Computed values

Task: estimate the Boltzmann equation in r2SCAN+rVV10 result for PtSe2 (space group P-3m1) (temperature: 300) (remark: relaxed again to a c axis 10% shorter than its try's).
Answer: mean phonon Γ/ω at 300 K (r2SCAN BTE) 0.31 % and off-diagonal share of the lattice thermal conductivity at 300 K from r2SCAN Boltzmann transport 0.21 %